PBEsol run on monoclinic Nb4Ni3Ir5 in Pm finished: unit-cell volume (12 atoms) = 173.3 Å³
HSE06 run on orthorhombic MgZn2O3 in Cmc21 finished: unit-cell volume = 285.4 Å³, number of formula units Z = 4, volume per atom = 11.89 Å³
r2SCAN run on rhombohedral InGeTe in R-3m finished: unit-cell volume (hexagonal axes) = 580.7 Å³, number of atoms in the cell = 18
LDA run on hexagonal silicon carbide in P-6m2 finished: unit-cell volume (4 atoms) = 52.29 Å³
r2SCAN run on orthorhombic La2InTe in Cmcm finished: unit-cell volume = 541.6 Å³, number of formula units Z = 4, volume per atom = 33.85 Å³
r2SCAN+rVV10 run on C11H13N5 in C2/c finished: unit-cell volume (Z = 4) = 923.4 Å³
PBE+U run on CdCoO2 in Pbam finished: unit-cell volume (16 atoms) = 211.0 Å³
r2SCAN+rVV10 run on orthorhombic TlCu2I3 in Cmcm finished: unit-cell volume (24 atoms) = 751.2 Å³
r2SCAN run on hexagonal Mg6GaGe2 in P-62m finished: unit-cell volume (9 atoms) = 179.5 Å³
r2SCAN run on monoclinic K3Ca2PtO6 in C2/m finished: unit-cell volume = 353.5 Å³, number of formula units Z = 2
r2SCAN+U run on YFeW2O8 in P-1 finished: unit-cell volume (24 atoms) = 283.4 Å³
r2SCAN run on tetragonal Nb2VMo in P4/mmm finished: unit-cell volume = 64.75 Å³, number of atoms in the cell = 4